Calculated properties

Si2CN4 (Aea2), -1.5% biaxial strain in the (010) plane by HSE06+BSE -> binding energy of the lowest Q = 0 exciton 1.345 eV, refractive index at 589 nm including excitonic effects 1.879
zirconium titanium niobium germanide (Zr₂TiNbGe₂) (P-4m2) by PET-OMat-S (machine-learned potential) -> lowest zone-center optical phonon frequency (negative if imaginary) 115.6 1/cm
lithium nickel oxide (Li₆Ni₂O₇) (P-1) by r2SCAN+U -> number of electrons in occupied 3d states per Ni atom 8.0, nickel 3d band centre (filled states only, valence band top at zero) -3.81 eV, number of electrons in occupied 2p states per O atom 5.1, oxygen 2p band centre (filled states only, valence band top at zero) -2.40 eV
rubidium chromium fluoride (Rb₂CrF₅) (Pnma) by r2SCAN+U -> second-order elastic constant C11 59.9 GPa, second-order elastic constant C12 23.0 GPa, second-order elastic constant C13 21.2 GPa, second-order elastic constant C22 86.7 GPa, second-order elastic constant C23 26.7 GPa, second-order elastic constant C33 64.6 GPa
scandium manganese carbide (Sc₂MnC₂) (C2/m) by r2SCAN -> formation energy per atom -0.5 eV atom⁻¹
Ti-Mn-Rh compound Ti₃Mn₂Rh (P4/mmm) by r2SCAN -> shear modulus μ 68 GPa, modulus of elasticity in tension 178 GPa
La₃PSe₆ (Cmc2₁) by r2SCAN+rVV10 shifted to the HSE06 gap -> n(0) 2.63, high-frequency dielectric constant 6.93, real refractive index (589 nm) 2.95, birefringence Δn at long wavelengths 0.065, Δn(589 nm) 0.011, optical absorption edge at 1 μm⁻¹ (direct transitions only) 2.34 eV
scandium gallium technetium oxide (Sc₁₁Ga₂₀TcO₄₈) (F222) by r2SCAN -> shear modulus μ 82 GPa, modulus of elasticity in tension 212 GPa
hafnium telluride (HfTe₂) (R-3m) by r2SCAN+rVV10 -> lightness (L*) 72, a* 3, b* value 30, C* (CIELAB color) 30
InAgGeSe₄ (I-4) by LDA -> lowest zone-center optical phonon frequency (negative if imaginary) 52.04 1/cm
TlOsOBr4 (C2/m) by r2SCAN+rVV10 -> lightness (L*) 58, a* -1, b* value 6, C* (CIELAB color) 6
hafnium gallium carbide (Hf₅Ga₂C₃) (R-3m), Ga 2p, reference: gallium, in space group 64 by r2SCAN -> binding energy below the Fermi energy 1115.69 eV, chemical shift of the core level -0.71 eV, initial-state CLS -0.75 eV, relaxation contribution to the binding energy shift 0.04 eV
calcium rhodium selenide (CaRhSe₃) (Cmcm), +1% equibiaxial strain in (001) by r2SCAN-L -> DOS within ~0.2 eV of E_F 0.594 states/eV per atom
rubidium copper tantalum selenide (RbCu₂TaSe₄) (Ama2) by r2SCAN+rVV10 -> static relative permittivity 8
2H-NiBaO₃, Ba vacancy (V_{Ba}), at the chemical potential limit most favorable to the defect by r2SCAN with HSE06 band edges -> charge-state +2 formation energy (E_F at the VB maximum) 3.83 eV, charge-state 0 formation energy (E_F at the VB maximum) 5.43 eV, charge-state -2 formation energy (E_F at the VB maximum) 6.77 eV
bismuth mercury nitride (BiHgN) (P-1), (011) surface, top layer 0.5 Hg (out of BiHg), then N by r2SCAN+rVV10 -> electron work function 4.2 eV
AlCuGeS₄ (I-4), Sb replacing Ge (Sb_{Ge}), at the chemical potential limit most favorable to the defect by r2SCAN with HSE06 band edges -> charge-state +1 formation energy (E_F at the VB maximum) -0.06 eV, charge-state 0 formation energy (E_F at the VB maximum) 1.31 eV, charge-state -1 formation energy (E_F at the VB maximum) 3.04 eV
IrCdRbIBr₃Cl₂ (P1) by r2SCAN -> V/N 34 Å^3/atom
MnPd3Zn12 (P4/mmm) by PBEsol -> V/N 14 Å^3/atom
LaZrAl4 (F-43m) by r2SCAN -> real permittivity ε′ at 633 nm 3.8, ε_2 at 633 nm 33
Zn2Hg2SeTe3 (P3m1) by PET-MAD-S 1.6 (machine-learned potential) -> V/N 31 Å^3/atom
Mn-Ru compound MnRu₅ (P-62m) by r2SCAN -> second-order elastic constant C11 515 GPa, second-order elastic constant C12 179 GPa, second-order elastic constant C13 137 GPa, second-order elastic constant C33 524 GPa, second-order elastic constant C44 149 GPa
Ti-Ru-Al compound TiRu₄Al₃ (P4/mmm) by PET-OMat-S (machine-learned potential) -> bulk modulus B 200 GPa
lead titanium oxide (Pb₃TiO₅) (P2₁) by r2SCAN (remark: signs depend on the cell's orientation) -> second-order nonlinear coefficient d22 -6.94 pm/V, second-order nonlinear coefficient d23 4.25 pm/V, second-order nonlinear coefficient d16 2.86 pm/V, second-order nonlinear coefficient d14 1.04 pm/V
Sr2Rh3Sb4 (Fmmm) by r2SCAN -> bulk modulus B 48 GPa
La-Y compound La₅Y (P4/mmm) by r2SCAN -> calculated band gap 0.0 eV
Cs₂SiSe₄ (C2/m) by r2SCAN+SOC -> r²SCAN bandgap including SOC 2.24 eV
GaIn₂AsSb₂ (I-4m2), Zn replacing In (Zn_{In}), 1/10 substitution by HSE06 (remark: doubtful) -> energy of substitution 0.6 eV
Ca2ScNpN4 (P2/m) by r2SCAN -> magnetic polarization J 0.21 T
ZrCu₂TeS₂ (C2/m), p-type conduction by HSE06+SOC -> thermoelectric power (TEP) at 900 K with doping of 1e+18 per cubic centimetre 315 uV/K, thermoelectric power (TEP) at 900 K with doping of 1e+19 per cubic centimetre 331 uV/K, thermoelectric power (TEP) at 900 K with doping of 1e+20 per cubic centimetre 145 uV/K
a-Y₀.₈Al₀.₂O₁.₅/Ge by dielectric-dependent PBE0 (remark: a learned potential made the glass; this method failed its lab check) -> calculated E_g,ins 6.095 eV
rubidium gallium hafnium oxide (RbGaHf₂O₆) (P4/mmm) by MACE-MPA-0+D3(BJ) (machine-learned potential) -> V/N 15 Å^3/atom